r2SCAN predicts that PdCo₂Sn₄ [C2/m, No. 12] has a unit-cell volume (14 atoms) of 259.4 Å³ and a volume per atom of 18.53 Å³. PET-OMat-S (machine-learned potential) gives PtPdNi₂Si₄ [Pm, No. 6] a unit-cell volume (8 atoms) of 109.1 Å³. r2SCAN+rVV10 predicts that AlSn₂Ge₂ [I-4, No. 82] has a unit-cell volume (Z = 4) of 554.4 Å³. r2SCAN gives Cu₇Sn₆ [R32, No. 155] a unit-cell volume (hexagonal axes, Z = 3) of 694.6 Å³ and a volume per atom of 17.81 Å³. EAM (force field) predicts that CuAl2 [Cmcm] has a unit-cell volume (12 atoms) of 183.2 Å³ and a volume per atom of 15.27 Å³. r2SCAN+rVV10 predicts that Al2TaNbO8 [Cm] has a unit-cell volume of 282.6 Å³ and a number of formula units Z of 2. revPBE gives InAlO₃ [R32, No. 155] a unit-cell volume (hexagonal axes, Z = 6) of 331.0 Å³. r2SCAN predicts that Sr2Pt3Al4Si [P-4m2] has a unit-cell volume of 197.3 Å³ and a number of atoms in the cell of 10.